Crystal; Space group; Case; Theory; Remark; Result
Pu3ThCs2O12; C2/m, no. 12; -; r2SCAN; -; net spin moment with SOC 5.62 μB per formula unit
Al3Pd3PtSi; R3, no. 146; Ag-for-Pt substitution, substituted fraction x = 1/4; r2SCAN; -; substitutional energy 2.44 eV
V7InO18; P1, no. 1; temperature: 300; Boltzmann equation in the hybrid HSE06; without scattering by spins; "HSE06-BTE phonon thermal conductivity at 300 K, minimised over all directions 0.81 W/mK; anisotropy factor κ_lat(max)/κ_lat(min) at T = 300 K from the BTE with the HSE06 hybrid functional 1.33"
SbTe5; P2/m, no. 10; +2% biaxial strain parallel to (001); r2SCAN; -; "average DOS within approximately ±0.2 eV of the Fermi level 0.446 states/eV per atom; strain energy per atom 3.067 meV atom⁻¹; average of the two in-plane principal stresses (tension taken as positive) 0.759 GPa"